Calculated properties

Crystal, Space group, Method, Result
Ca1 Ga1 La1 Sn1, Amm2, GGA-PBEsol, unit cell volume 227.0 Å³; number of atoms in the cell 8
Al1 Mo1 Ni1 Ta1, F-43m, LDA, unit cell volume 226.7 Å³; number of formula units Z 4
tin dioxide (SnO2), Fd-3m, MACE-MPA-0 (machine-learned potential), unit cell volume 738.2 Å³; number of atoms in the cell 48
sodium lutetium fluoride (NaLuF4), Cmc21, r²SCAN, unit cell volume (Z = 4) 401.0 Å³
Ni1 Pd1, P4/mmm, r²SCAN, unit cell volume (6 atoms) 76.98 Å³
Au2 Cu1 Mg3, Cmmm, GGA-PBEsol, unit cell volume 199.1 Å³; number of atoms in the cell 12
FePO4, C2221, r2SCAN+U, unit cell volume (Z = 4) 370.6 Å³; volume per atom 15.44 Å³
cubic Mn-I boracite (Mn3B7O13I), -, r2SCAN+U, unit cell volume (Z = 8) 1870 Å³